First-principles data

DFT (r2SCAN) gives La2Cu5Al5 (Pmmm, orthorhombic) an energy above hull (E_hull) of 0.0 meV/atom, a cohesive energy of 4.23 eV per atom, a DOS(E_F) of 0.32 per eV per atom, a bare linear specific-heat coefficient γ_b of 9.1 mJ/(mol K²) and a density of 5.86 g/cc.

DFT (r2SCAN) gives Sc2MgPt2 (Immm, orthorhombic) an energy above hull (E_hull) of 35 meV/atom, a cohesive energy of 5.29 eV per atom, a DOS(E_F) of 0.78 per eV per atom, a bare linear specific-heat coefficient γ_b of 9.20 mJ/(mol K²), a density of 8.90 g/cc and a SOC-corrected formation energy of -1.053 eV per atom.

r²SCAN+rVV10 predicts that Bi7Sb (Cm, monoclinic) has an energy above hull (E_hull) of 5 meV/atom, a cohesive energy of 2.58 eV per atom, a DOS(E_F) of 0.07 per eV per atom, a bare linear specific-heat coefficient γ_b of 1.28 mJ/(mol K²), a density of 9.38 g/cc and a SOC-corrected formation energy of 0.002 eV per atom.

DFT (r2SCAN) predicts that CaCuSb (P63/mmc, hexagonal) has an energy above hull (E_hull) of 0.0 meV/atom, a cohesive energy of 3.63 eV per atom, a DOS(E_F) of 0.02 per eV per atom, a bare linear specific-heat coefficient γ_b of 0.18 mJ/(mol K²), a density of 5.34 g/cc and a SOC-corrected formation energy of -0.790 eV per atom.

DFT (r2SCAN) predicts that YSc2As3 (P-3m1, trigonal) has an energy above hull (E_hull) of 16 meV/atom, a cohesive energy of 5.12 eV per atom, a DOS(E_F) of 0.10 per eV per atom, a bare linear specific-heat coefficient γ_b of 1.38 mJ/(mol K²) and a density of 5.10 g/cc.

DFT (r2SCAN) gives Ba2InGa3 (Fmmm, orthorhombic) an energy above hull (E_hull) of 25 meV/atom, a cohesive energy of 3.07 eV per atom, a DOS(E_F) of 0.53 per eV per atom, a bare linear specific-heat coefficient γ_b of 7.50 mJ/(mol K²) and a density of 5.38 g/cc.

DFT (r2SCAN) gives Ca6Ag3N (P21/c) an energy above hull (E_hull) of 68 meV/atom, a cohesive energy of 2.99 eV per atom, a DOS(E_F) of 0.46 per eV per atom, a bare linear specific-heat coefficient γ_b of 10.8 mJ/(mol K²) and a density of 3.56 g/cc.

r²SCAN+U predicts that MnRh2TeO8 (P2/m, monoclinic) has an energy above hull (E_hull) of 38 meV/atom, a DOS(E_F) of 0.32 per eV per atom, a bare linear specific-heat coefficient γ_b of 9.1 mJ/(mol K²), a density of 6.72 g/cc and a SOC-corrected formation energy of -1.255 eV per atom.